{"formula": "lanthanum bismuth oxide La₃BiO₇", "sg": "Cmcm, no. 63", "xc": "DFT (r2SCAN)", "B_0 [GPa]": 135}
{"formula": "YAuSi", "sg": "P63/mmc", "xc": "DFT (r2SCAN)", "absorptive part of the interband relative permittivity at 3 eV": 8.1, "absorptive part of the interband relative permittivity at 5 eV": 11}
{"formula": "iron tetraphosphide", "sg": "C222₁, no. 20", "case": "temperature: 600 K", "xc": "DFT (r2SCAN)", "lattice thermal conductivity [W m-1 K-1]": 16, "lattice thermal conductivity without isotope scattering [W m-1 K-1]": 16, "κ_L at 100 nm grain size [W m-1 K-1]": 11, "phonon thermal diffusivity D_ph [mm²/s]": 5.7, "C_V per unit volume [MJ/(m³ K)]": 2.78, "specific-heat-weighted anharmonic phonon linewidth in percent of frequency": 0.55}
{"formula": "high-pressure clinoenstatite (MgSiO3)", "sg": "C2/c", "case": "+1.8% shear strain between [001] and [010]", "xc": "SCAN0", "calculated electronic band gap [eV]": 7.8, "measured": "unstrained MgSiO3 (enstatite, Pbca): band gap = 8.8 eV (300 K, normal-incidence specular reflectance)"}
{"formula": "S-doped NiGe(101)/Ge(111) interface (S on Ge site)", "case": "1.79 × 10¹⁴ atoms per square centimeter", "xc": "DFT (r2SCAN)", "remark": "an idealized interface; this method failed its lab check", "electron injection barrier at the contact [eV]": 0.14, "valence-band Schottky barrier [eV]": 0.22}
{"formula": "W-Co-Ir compound WCo₂Ir", "sg": "Cmcm, no. 63", "xc": "DFT (r2SCAN)", "E_f [eV/atom]": -0.1}
{"formula": "PbAl2O4", "sg": "Ama2", "case": "at 300 K", "xc": "DFT (r2SCAN)", "lattice contribution to the thermal conductivity along a within one grain of size 100 nm [W m-1 K-1]": 1.8, "b-axis lattice thermal conductivity of a single 100 nm grain [W m-1 K-1]": 2.6, "lattice thermal conductivity κ_L of an individual 100 nm crystallite along the c axis [W m-1 K-1]": 1.8}
{"formula": "protactinium vanadium cobalt hydride PaVCo₂H₆", "sg": "R3̄m, no. 166", "xc": "DFT (r2SCAN)", "magnitude of the Co quadrupole coupling constant [MHz]": 6.61, "highest ν_NQR(Co) [MHz]": 1.42, "EFG V_zz (H) [×10²¹ V/m²]": 0.36, "η of the EFG at H": 0.63, "magnitude of the H quadrupole coupling constant [MHz]": 0.025, "highest ν_NQR(H) [MHz]": 0.023}
{"formula": "sodium iron sulfide NaFeS₃", "sg": "R3̄, no. 148", "xc": "DFT (r2SCAN)", "lowest optical-branch frequency at the BZ center (negative for an imaginary mode) [cm^-1]": 77.28}
{"formula": "Fe2Pd3Al6", "sg": "P-3m1", "case": "double counting: fixed, bands: pbesol, kelvin: 600", "xc": "PBEsol+DMFT at 600 K with a fixed double counting, paramagnetic", "calculated paramagnetic-phase band gap from dynamical mean-field theory [eV]": 0.0, "DMFT mass enhancement": 1.46, "DMFT electronic specific heat coefficient per formula unit [mJ/(mol K²)]": 10.9, "largest long-lived local moment along one axis in paramagnetic DMFT [μ_B]": 0.50, "largest unscreened (instantaneous) local moment along one axis within DMFT [μ_B]": 1.77}
{"formula": "sphalerite (zinc monosulfide)", "xc": "DFT (r2SCAN)", "average linear thermal expansion coefficient at 300 K [ppm/°C]": 7.1, "average linear CTE (300–1000 K) [ppm/°C]": 8.0, "α_L (full QHA, 300 K) [ppm/°C]": 7.3, "Grüneisen parameter γ at 300 K": 0.87, "thermal pressure coefficient γ_V at 300 K [MPa/K]": 1.6, "zero-point volume expansion [% of volume]": 0.53, "measured": "linear thermal expansion coefficient = 6.7 10⁻⁶/K (cubic), Grüneisen parameter = -0.14 (zincblende, low-temperature limit, from thermal expansion)"}
{"formula": "cesium copper chromium sulfide Cs₂CuCrS₄", "sg": "C2/c, no. 15", "xc": "r2SCAN+rVV10", "magnitude of the Cu quadrupole coupling constant [MHz]": 4.40, "highest ν_NQR(Cu) [MHz]": 2.40, "EFG V_zz (Cr) [×10²¹ V/m²]": 6.92, "η of the EFG at Cr": 0.06, "magnitude of the Cr quadrupole coupling constant [MHz]": 25.1, "highest ν_NQR(Cr) [MHz]": 12.6}
{"formula": "Y-Ir-Pt-Sn compound Y₃IrPt₂Sn₃", "sg": "P6̄2m, no. 189", "xc": "DFT (r2SCAN)", "B_0 [GPa]": 123}
{"formula": "yttrium aluminum nitride YAl₃N₄", "sg": "Cm, no. 8", "case": "p-type carriers", "xc": "r2SCAN + spin-orbit coupling", "maximum power factor divided by relaxation time at 300 K [×10¹⁰ W/(m K² s)]": 11, "maximum power factor divided by relaxation time at 600 K [×10¹⁰ W/(m K² s)]": 19, "maximum power factor divided by relaxation time at 900 K [×10¹⁰ W/(m K² s)]": 25}
{"formula": "Ac2 C1 N2 S2", "sg": "C2/m, no. 12", "xc": "DFT (r2SCAN)", "bulk-to-shear modulus ratio": 2.55, "speed of longitudinal sound waves [km/s]": 4.24, "transverse speed of sound [km/s]": 2.15, "mean sound speed [km/s]": 2.41, "θ_Debye [K]": 255, "κ_min [W m-1 K-1]": 0.60}
{"formula": "potassium holmium thulium sulfide K₃HoTm₂S₆", "sg": "C2/m, no. 12", "xc": "r2SCAN+rVV10", "nearest-neighbour bond length d(Tm–S) [Å]": 2.71, "nearest-neighbour bond length d(Ho–S) [Å]": 2.73, "nearest-neighbour bond length d(K–S) [Å]": 3.14}
{"formula": "TiAl", "sg": "Cmcm", "xc": "DFT (r2SCAN)", "mean interband ε″ (800–2500 nm)": 26}
{"formula": "C12H21N2NaS", "sg": "P-1", "case": "electrons", "xc": "HSE06 + spin-orbit coupling", "remark": "The electrons are so heavy that they may hop rather than move in bands, which the calculation assumes", "thermoelectric power at 900 K and a carrier density of 1e+18 cm⁻³ [uV/K]": -776, "thermoelectric power at 900 K and a carrier density of 1e+19 cm⁻³ [uV/K]": -578, "thermoelectric power at 900 K and a carrier density of 1e+20 cm⁻³ [uV/K]": -379, "thermoelectric power at 900 K and a carrier density of 1e+21 cm⁻³ [uV/K]": -182}
{"formula": "Cu1 S7 Si1 Y3", "sg": "P6₃, no. 173", "xc": "hybrid DFT (HSE06)", "calculated electronic band gap [eV]": 2.7}
{"formula": "nickel(II) aluminate", "sg": "Cm, no. 8", "xc": "hybrid DFT (HSE06)", "largest absolute integrated magnetization in any Ni atomic sphere [μ_B]": 1.69}
{"formula": "Zn5Ir6Al", "sg": "Immm", "case": "+2% uniaxial strain along [100]", "xc": "DFT (r2SCAN)", "lattice parameter a [Å]": 4.325, "unit cell dimension b [Å]": 5.949, "lattice parameter c [Å]": 12.71, "crystallographic density D_x [g/cm^3]": 15.31, "nearest-neighbor distance averaged over all atoms [Å]": 2.581, "shortest Ir nearest-neighbour distance [Å]": 2.565}
{"formula": "barium magnesium vanadium oxide BaMg₂V₂O₈", "sg": "I4₁/acd, no. 142", "xc": "DFT (r2SCAN)", "magnitude of the Mg quadrupole coupling constant [MHz]": 3.47, "highest ν_NQR(Mg) [MHz]": 0.977, "EFG V_zz (V) [×10²¹ V/m²]": 1.22, "η of the EFG at V": 0.94, "magnitude of the V quadrupole coupling constant [MHz]": 1.53, "highest ν_NQR(V) [MHz]": 0.297}
{"formula": "thallium copper gold selenide Tl₂CuAuSe₄", "sg": "I4̄, no. 82", "xc": "r2SCAN+rVV10", "450 nm reflectance [%]": 22, "550 nm reflectance [%]": 30, "633 nm reflectance [%]": 34, "650 nm reflectance [%]": 35}
{"formula": "Cs2RbAsF6", "sg": "Fm-3m", "xc": "PET-MAD-S 1.6 (machine-learned potential)", "lowest optical-branch frequency at the BZ center (negative for an imaginary mode) [cm^-1]": -64.56}